Within r2SCAN, Zr5Ge3 (P6_3/mcm, No. 193) is found to have a K_0 of 129 GPa.
Co2Ni8Pd (C2/m, No. 12) was studied in r2SCAN with spin–orbit coupling, where its magnetic polarization J (spin only) equals 0.95 T.
Ba5Bi3F (I4/mcm, No. 140) was studied in r2SCAN+rVV10, where its EFG V_zz (F) equals 0.082 ×10²¹ V/m² and its η of the EFG at F equals 0.00.
Ag3Au2Ga3 (Cmcm, No. 63) was studied in r2SCAN, where its electronic density of states N(E_F) with SO coupling equals 0.26 per eV per atom.
TaB (Cmcm) was studied in MACE-MPA-0 (machine-learned potential) (remark: without LO-TO splitting), where its highest optical phonon frequency at Γ equals 570 1/cm.
Within r2SCAN, BaTiO3 (C2/c) is found to have a Ba a-axis RMS displacement at 298 K of 0.097 Å, a u_rms(Ba) along b at 298 K of 0.108 Å, an rms displacement of Ba along c at 298 K of 0.085 Å, a Ti a-axis RMS displacement at 298 K of 0.080 Å, a u_rms(Ti) along b at 298 K of 0.089 Å and an rms displacement of Ti along c at 298 K of 0.070 Å.
SrCaMg2Sn2 (P-3m1) was studied in r2SCAN, where its G-modulus equals 29.8 GPa, its Young's modulus E equals 71.0 GPa, its Poisson's ratio ν equals 0.19, its ρ equals 4.03 g/cc, its hydrostatic bulk modulus equals 35.9 GPa and its universal anisotropy equals 0.53.
Within r2SCAN, HoIrSn (P-62m) is found to have a mean interband ε″ (800–2500 nm) of 23.